Ag2CdSiS4 in I-42m; r²SCAN; formation energy from the elements: -0.6 eV/atom
Ti2RuSi in Cm; r²SCAN; formation energy from the elements: -0.8 eV/atom
Ti2Ni2Cu2GaAl in P-4m2; r²SCAN; formation energy from the elements: -0.5 eV/atom
Ge3S2Se4 in P3m1; TPSS (remark: doubtful: it includes the strain energy of another functional's geometry); formation energy from the elements: -0.2 eV/atom